DFT results

When tetragonal Pd6AgSb [#123] is calculated with r2SCAN, the calculated band gap is 0.00 eV. We ran HSE06 on EuNb6Cl18 [R-3] and found that its calculated band gap is 0.00 eV. We ran PBEsol on hexagonal TiCoGe [#189] (uniaxial strain ε = -1.2% along [11-20]) and found that its calculated band gap is 0.00 eV. When rhombohedral LuSF [#166] is calculated with HSE06, the calculated band gap is 3.41 eV. We ran GW (G0W0 from r2SCAN) on tetragonal CuHg2AlSe4 [#82] and found that its calculated band gap is 0.25 eV. We ran r2SCAN on monoclinic LiTiF5 [#15] and found that its calculated band gap is 4.74 eV. When scheelite-type YVO4 [#88] (biaxially strained by -1.2% in the (100) plane) is calculated with HSE06, the calculated band gap is 4.45 eV. Experimentally, unstrained YVO4 (I41/amd) has an optical gap of 4.0 eV (absorption edge, approximate). When tetragonal AgHg2AlSe4 [#121] is calculated with G0W0 with spin-orbit coupling, the calculated band gap is 0.94 eV. We ran GW (G0W0 from HSE06) on monoclinic ordered Cd0.25Hg0.5Zn0.25S [#8] and found that its calculated band gap is 1.50 eV. When orthorhombic GeSb2Te4 [#55] is calculated with HSE06, the calculated band gap is 0.35 eV. We ran LDA on TaRh2Ni [I4/mmm] and found that its calculated band gap is 0.00 eV. We ran HSE06 on BaThTe4 [C2/m] and found that its calculated band gap is 0.00 eV.